Computed values

cubic tetracalcium trialuminate (Ca<sub>4</sub>Al<sub>6</sub>O<sub>13</sub>) (I-43m, no. 217) was studied in TDDFT on the F centre (PBE0, in an embedded cluster), where its TDDFT mean energy of the F-centre absorption band equals 3.18 eV, its photon energy hν of the lowest F-centre band component (TDDFT) equals 3.178 eV and its F-center band splitting (TDDFT) equals 0.00 eV.